DFT results

crystal & space group & functional & result \\
\hline
W$_2$NiAl$_3$ & R-3m, #166 & SevenNet-0 (machine-learned potential) & unit cell volume (hexagonal axes) 249.6 Å³; number of atoms in the cell 18 \\
NiCo$_2$Ge$_2$ & P4/mbm, #127 & GAM & unit cell volume (10 atoms) 119.6 Å³ \\
NbW$_2$ & I4/mmm, #139 & PBEsol & unit cell volume (6 atoms) 97.32 Å³ \\
silver hexafluoroaluminate & C2/m, #12 & r2SCAN+rVV10 & unit cell volume (20 atoms) 251.0 Å³ \\
AgAuSn$_8$ & C222, #21 & PET-OMat-S (machine-learned potential) & unit cell volume 530.1 Å³; number of formula units Z 2 \\
senarmontite (antimony sesquioxide) & - & r2SCAN & unit cell volume (Z = 16) 1442 Å³ \\
ordered Rb$_{0.5}$Li$_{0.5}$CuBr$_2$ & I222, #23 & r2SCAN+rVV10 & unit cell volume 449.0 Å³; number of atoms in the cell 16 \\
Li$_2$Mn$_3$AlO$_8$ & C2/m, #12 & r2SCAN+U & unit cell volume 271.6 Å³; number of formula units Z 2; volume per atom 9.700 Å³ \\